DFT results

Within r2SCAN+rVV10, trigonal Ge3Nd6Se14 (space group P3) is found to have a conventional cell volume (Z = 1) of 589.5 Å³.